Computed values

V48Ga15BC15N [P1], (101) surface; r2SCAN; γ_surf: 2.2 J/m^2
orthorhombic Sr3Sn2O7 (001) with a tetragonal CuGaSe2 (103) overlayer; r2SCAN+rVV10 with HSE06 band edges; VBO (CuGaSe2 relative to Sr3Sn2O7): 2.57 eV; CBO (CuGaSe2 relative to Sr3Sn2O7): -0.20 eV
Tl4PbSe3 [I4/mcm]; r2SCAN+rVV10; thallium electric field gradient (Vzz): -14.8 ×10²¹ V/m²; quadrupole asymmetry parameter for thallium: 0.27; lead electric field gradient (Vzz): -5.79 ×10²¹ V/m²; quadrupole asymmetry parameter for lead: 0.00
Sr2RhIrGa4 [Amm2, No. 38]; r2SCAN; unscreened Drude plasma frequency ħω_p: 4.48 eV; minimum unscreened plasma energy over polarizations: 2.72 eV; energy of the lowest-lying plasmon: 13.13 eV; −ε1/ε2 at 633 nm: 0.73; fraction of incident sunlight absorbed by an opaque specimen: 40 %; luminous transmittance of a 10 nm thick film: 42 %
C3H12GaP [P21/m, No. 11]; r2SCAN+rVV10; CBM effective mass: 0.72 m₀
CaNi9Zn2 [P4/mbm, No. 127]; r2SCAN; (ρλ)_max (worst transport axis): 22.8 ×10⁻¹⁶ Ω m²; transport spin polarization: 59 %
Co2Pd2GeSi [P4mm]; RPA@PBEsol (remark: doubtful: it includes the strain energy of another functional's geometry); formation energy: -0.1 eV per atom
VSiO3 [C2/c, No. 15], T = 600 K; r2SCAN+U; 50% thermal conductivity accumulation frequency: 96 cm-1; 90% thermal conductivity accumulation frequency: 248 cm-1